| Crystal | Symmetry | Method | Remark | Formation enthalpy [eV per atom] |
|---|---|---|---|---|
| TaNbZn | P4/nmm | r2SCAN+SOC | - | 0.12 |
| CaSnN2 | I-42d | PBEsol+D3(BJ) | doubtful: it includes the strain energy of another functional's geometry | -0.66 |
| MoRuTi3 | Cmcm | r2SCAN | - | -0.35 |
| GeLi2Se3 | Imm2 | LAK | - | -0.88 |
| NaCdPO4 | I-4 | optB88-vdW | - | -2.04 |
| ZrTaMo2Ge2 | P4mm | PET-OMat-S (machine-learned potential) | - | -0.34 |
| AuLaO3 | Ama2 | r2SCAN | - | -2.09 |
| Hg4SSe2Te | Amm2 | PBEsol | - | -0.17 |